First-principles data

When Al₅Ga [P3̄m1, no. 164] is calculated with vdW-DF3-opt2, the unit-cell volume is 100.2 Å³ and the number of formula units Z is 1.
When Ni₂RuCo₂Si₁₀ [Imm2, no. 44] is calculated with DFT (PBE), the unit-cell volume (Z = 2) is 403.7 Å³ and the volume per atom is 13.46 Å³.
When Bi₂Sb₂Se₃Te₃ [Pm, no. 6] is calculated with PBE+D3(BJ), the unit-cell volume is 299.4 Å³ and the number of formula units Z is 1.
When cubic MoBaO₃ is calculated with r2SCAN+rVV10, the unit-cell volume (5 atoms) is 66.05 Å³.
When Mo₄WC₅ [P6̄m2, no. 187] is calculated with DFT (PBEsol), the unit-cell volume is 101.8 Å³, the number of formula units Z is 1 and the volume per atom is 10.18 Å³.
We ran PET-OMat-S (machine-learned potential) on Ga₄Co₃Mn [P4/mmm, no. 123] and found that its unit-cell volume is 98.78 Å³, its number of formula units Z is 1 and its volume per atom is 12.35 Å³.
When BiF₅ [P6₃/mmc, no. 194] is calculated with PET-MAD-S 1.6+D3(BJ) (machine-learned potential), the unit-cell volume (12 atoms) is 207.8 Å³.
We ran DFT (r2SCAN) on Sr2Ag2In [P4/mbm] and found that its unit-cell volume (10 atoms) is 288.5 Å³.
We ran DFT (r2SCAN) on Lu₂C₃N₆ [R3̄c, no. 167] and found that its unit-cell volume (hexagonal axes) is 1003 Å³ and its number of atoms in the cell is 66.
We ran DFT (r2SCAN) on BeTe [F4̄3m, no. 216] and found that its unit-cell volume is 181.1 Å³, its number of formula units Z is 4 and its volume per atom is 22.64 Å³.
We ran DFT (r2SCAN) on GaAlIn₆Se₈ [Amm2, no. 38] and found that its unit-cell volume is 905.5 Å³ and its number of formula units Z is 2.
When CuPt-ordered Ga₂PAs is calculated with SevenNet-l3i5 (machine-learned potential), the unit-cell volume (hexagonal axes) is 265.6 Å³ and the number of formula units Z is 3.
We ran SevenNet-l3i5 (machine-learned potential) on Al₄NiRu₂Mn [Cmmm, no. 65] and found that its unit-cell volume is 428.8 Å³, its number of atoms in the cell is 32 and its volume per atom is 13.40 Å³.
When IrZrP [Pnma, no. 62] is calculated with DFT (PBE), the unit-cell volume is 186.5 Å³ and the number of formula units Z is 4.
When B2 RuTi [Pm3̄m, no. 221] is calculated with PBE0, the unit-cell volume is 28.56 Å³, the number of atoms in the cell is 2 and the volume per atom is 14.28 Å³.
When MgKCsS₂ [P4̄m2, no. 115] is calculated with PET-OMAD-S (machine-learned potential), the unit-cell volume is 148.2 Å³, the number of formula units Z is 1 and the volume per atom is 29.64 Å³.